Simulation summary

r²SCAN predicts that WFeSi [F-43m] (at 600 K) has a cubic forces at classical thermal displacements percent of harmonic of 13, a four phonon percent of heat carrying phonons scattering of 3 and a tunnelling percent of conductivity of 1.
r²SCAN+SOC predicts that SrWMnP2 [I-4m2] has an orbital moments (spins along c, Mn) of 0.080 μB and an orbital moments (spins along c, P) of 0.006 μB.